First-principles data

Within r2SCAN, of the electrons alone, at long wavelengths, CsGeF3 (P2_1/m) is found to have a refractive index of 1.523 and a birefringence of 0.070.